ordered Cd$_{0.5}$Zn$_{0.5}$O (P3m1)
functional: a switching path (energies and Berry phases in r2SCAN)
theoretical polarization switching field: 63.0 MV/cm